Computed values

YNiHgGe2 (space group I-4m2), +0.75% biaxial strain in the (001) plane / MACE-MPA-0 (machine-learned potential) / lowest optical-branch frequency at the BZ center (negative for an imaginary mode) -46.95 cm-1
Nb2Ru (space group P-3m1) / HSE12s / lowest optical-branch frequency at the BZ center (negative for an imaginary mode) 187.1 cm-1
Ag2Br4Pb (space group C2/m, monoclinic), -0.75% biaxial strain in the (010) plane / HSE06 / lowest optical-branch frequency at the BZ center (negative for an imaginary mode) 22.09 cm-1
Cs2F4Sr (space group I4/mmm, tetragonal), at 1 GPa / PET-MAD-S 1.6 (machine-learned potential) / lowest optical-branch frequency at the BZ center (negative for an imaginary mode) 42.40 cm-1
MgPt3S8 (space group R-3m, rhombohedral) / HSE06+D3(BJ) / lowest optical-branch frequency at the BZ center (negative for an imaginary mode) 81.48 cm-1
Ag2CuSc (space group P4mm, tetragonal) / SevenNet-0 (machine-learned potential) / lowest optical-branch frequency at the BZ center (negative for an imaginary mode) 94.12 cm-1
Ag2Cl4CsTl (space group P2/m, monoclinic) / r2SCAN+D4 / lowest optical-branch frequency at the BZ center (negative for an imaginary mode) 22.74 cm-1 / mean high-frequency relative permittivity 3.853 / directionally averaged long-wavelength refractive index 1.963
tetragonal calcium titanate (space group I4/mcm, tetragonal), -1.5% uniaxial strain along [110] / PBEsol / lowest optical-branch frequency at the BZ center (negative for an imaginary mode) -99.66 cm-1
Cs2K3NaH4F2 (space group C2), +1.5% biaxial strain in the (001) plane, other dimensions held / PBEsol / lowest optical-branch frequency at the BZ center (negative for an imaginary mode) -55.30 cm-1 / mean high-frequency relative permittivity 2.682 / directionally averaged long-wavelength refractive index 1.638
CsK3H4 (space group I4/mmm) / PBEsol / lowest optical-branch frequency at the BZ center (negative for an imaginary mode) 57.14 cm-1 / mean high-frequency relative permittivity 2.984 / directionally averaged long-wavelength refractive index 1.728 / Δn (ne − no) -0.007
CuAlCOCl4 (space group P-1), +1% uniaxial strain along [100] / PET-OMat-S+D3(BJ) (machine-learned potential) / lowest optical-branch frequency at the BZ center (negative for an imaginary mode) 35.03 cm-1
FeO3Sb (space group Pm, monoclinic) / CHGNet 0.3.0 (machine-learned potential) (remark: not the ground state) / lowest optical-branch frequency at the BZ center (negative for an imaginary mode) -125.1 cm-1
MgZnO2 (space group R3m), -3% uniaxial strain along [11-20] / PBEsol / lowest optical-branch frequency at the BZ center (negative for an imaginary mode) 104.5 cm-1 / mean κ_lat (T = 300 K) 40.72 W/(m·K) / phonon thermal conductivity κph in the plane normal to c at room temperature 46.12 W/(m·K) / κL along the c axis at room temperature 29.93 W/(m·K) / direction-averaged lattice contribution to the thermal conductivity at room temperature with every element isotopically pure 44.32 W/(m·K)
Ba5Sb2OSe (space group P4/mmm) / PBEsol / lowest optical-branch frequency at the BZ center (negative for an imaginary mode) -89.88 cm-1
Cu3InO6Y2 (space group C2/m, monoclinic), at 4 GPa / PBEsol / lowest optical-branch frequency at the BZ center (negative for an imaginary mode) -41.17 cm-1 / mean high-frequency relative permittivity 5.278 / directionally averaged long-wavelength refractive index 2.297
CaMnO8Se2 (space group C2/m, monoclinic), on the lattice of CaMnS2O8 / r2SCAN / lowest optical-branch frequency at the BZ center (negative for an imaginary mode) -90.45 cm-1